Calculated properties

Compound, Space group, System, Theory, Remark, "E_a(NH3(g) dissociative adsorption, r2SCAN) [eV]", Dissociation barrier of adsorbed NH3 (r2SCAN) [eV], Transition-state energy E_TS for dissociative adsorption of NH3 (r²SCAN) [eV]
Ba2In7Ge, "P-4m2, no. 115", (0 0 1) surface, r2SCAN meta-GGA, "on the first side of (001), N next to Ba, H to Ba and In", 0.63, 1.25, 0.626